Calculated properties

In3Ti2N5 in P3, no. 143 by r2SCAN => average volume per atom 13.7 A^3/atom
Ta4Nb2O15 in C2/m by r2SCAN => average volume per atom 13.9 A^3/atom